First-principles data

[r2SCAN] cubic PrO2 (remark: another spin order may be lower): net magnetic moment = 1.00 μB per formula unit
[r2SCAN] cubic Eu2IrPd (space group Fm-3m, #225): net magnetic moment = 13.18 μB per formula unit
[r2SCAN+rVV10] orthorhombic Si3BP5 (space group C222, #21): net magnetic moment = 0.00 μB per formula unit
[r2SCAN+U] tetragonal Mn4SiO10 (space group P-421m, #113): net magnetic moment = 0.00 μB per formula unit
[r2SCAN] cubic Dy4Ir7Sn6 (space group Im-3m, #229) (remark: 4f moments left out): net magnetic moment = 0.00 μB per formula unit
[r2SCAN] hexagonal NaSc2TaC2 (space group P63/mmc, #194): net magnetic moment = 0.58 μB per formula unit
[r2SCAN] monoclinic Rb3GdF6 (space group C2, #5): net magnetic moment = 7.0 μB per formula unit
[r2SCAN] Mg2ZrRh2 (space group I4/mmm): net magnetic moment = 0.00 μB per formula unit
[r2SCAN+rVV10] tetragonal YBi2Cu2O4Se2 (space group I4/mmm, #139): net magnetic moment = 0.00 μB per formula unit
[PBE] orthorhombic BaCuSn2 (space group Cmcm, #63): net magnetic moment = 0.00 μB per formula unit
[BEEF-vdW] monoclinic BaSrV4Mo2O16 (space group C2/m, #12) (remark: another spin order may be lower): net magnetic moment = 4.00 μB per formula unit
[r2SCAN+rVV10] tetragonal TiNbCo6 (space group P4/mmm, #123) (remark: doubtful; another spin order may be lower): net magnetic moment = 6.76 μB per formula unit
[HSE06] rhombohedral ScInSe2 (space group R-3m, #166): net magnetic moment = 0.00 μB per formula unit
[r2SCAN] monoclinic La2NiVO6 (space group P21/c, #14): net magnetic moment = 3.0 μB per formula unit
[rMS-RPBEl] cubic ScMnNiPt (space group F-43m, #216) (remark: another spin order may be lower): net magnetic moment = 4.76 μB per formula unit
[r2SCAN] triclinic Mg2Ti3Pd17Au6 (space group P-1, #2): net magnetic moment = 0.00 μB per formula unit